Simulation summary

BaFe2Se3 [Pnma, no. 62]; r2SCAN+D4; unit-cell volume (Z = 4): 599.5 Å³
fergusonite YNbO4 [C2/c, no. 15]; hybrid DFT (HSE06); unit cell volume: 293.5 Å³; number of atoms in the cell: 24